Simulation summary

Compound  Space group  Functional  Remark  Result
rhombohedral Ni3Pd2Co3  R3m  PET-OMat-S (machine-learned potential)  -  cell volume V (hexagonal axes, Z = 3) 290.9 Å³; volume per atom 12.12 Å³
IrPt2B2  C2/m  DFT (r2SCAN)  -  cell volume V (Z = 4) 244.4 Å³; volume per atom 12.22 Å³
BC2N  Pmm2  DFT (r2SCAN)  -  cell volume V 23.48 Å³; number of atoms in the cell 4
CuZr  Cmcm  MEAM (force field)  doubtful: it relaxed to a cell whose proportions differ from the given one's by over 8%  cell volume V 140.5 Å³; number of atoms in the cell 8
BaSrCaLaTe4  P2/m  DFT (LDA)  -  cell volume V (Z = 1) 271.2 Å³
orthorhombic Ni3Pt3CoPd  Pmm2  DFT-PBE  -  cell volume V (8 atoms) 107.4 Å³
tetragonal ordered Ba0.5Sr0.5TiO3  I4mm  BLYP  -  cell volume V 270.5 Å³; number of atoms in the cell 20
monoclinic WV2ZrN2  P21/m  DFT-PBEsol  -  cell volume V (12 atoms) 139.3 Å³
tetragonal YBi3As4O16  P-4  DFT (r2SCAN)  -  cell volume V (Z = 1) 297.8 Å³
orthorhombic HfFe3O8  Immm  DFT (r2SCAN)  -  cell volume V (Z = 2) 254.2 Å³; volume per atom 10.59 Å³
tetragonal CdZnTe2  P-4m2  MACE-MPA-0 (machine-learned potential)  -  cell volume V 132.7 Å³; number of formula units Z 1
orthorhombic MgCu2SiSe2Te2  Fmm2  rVV10+U  -  cell volume V 833.5 Å³; number of formula units Z 4
wurtzite indium(III) arsenide  P63mc  DFT (r2SCAN)  -  cell volume V (4 atoms) 113.9 Å³; volume per atom 28.49 Å³
tetragonal Ru5Nb2Ti3  P4/mmm  DFT-PBEsol  -  cell volume V (10 atoms) 146.4 Å³
Sn2SSe  R-3m  DFT-PBEsol  -  cell volume V (hexagonal axes) 299.4 Å³; number of formula units Z 3
ZrTa2Si6  C222  DFT-PBEsol  -  cell volume V 269.8 Å³; number of atoms in the cell 18; volume per atom 14.99 Å³
orthorhombic IrRu3O8  Immm  DFT (r2SCAN)  -  cell volume V (Z = 2) 252.0 Å³
trigonal Ge2Ga2Te5  P-3m1  DFT (LDA)  -  cell volume V (9 atoms) 226.1 Å³; volume per atom 25.12 Å³
cubic caesium hafnium iodide  Fm-3m  vdW-DF-cx  -  cell volume V 1526 Å³; number of atoms in the cell 36; volume per atom 42.40 Å³
tetragonal Al5N2P2Sb  I-4m2  DFT-PBEsol  -  cell volume V (20 atoms) 337.6 Å³
orthorhombic Ga2NiY  Cmcm  hybrid DFT (HSE06)  -  cell volume V 274.9 Å³; number of formula units Z 4; volume per atom 17.18 Å³
Mg2SeS  R-3m  DFT (r2SCAN)  -  cell volume V (hexagonal axes) 227.0 Å³; number of formula units Z 3
monoclinic Zr8Ge7RuO32  C2  DFT (r2SCAN)  -  cell volume V 1014 Å³; number of atoms in the cell 96
Sn3SSeTe  Imm2  DFT (r2SCAN)  -  cell volume V (Z = 2) 343.9 Å³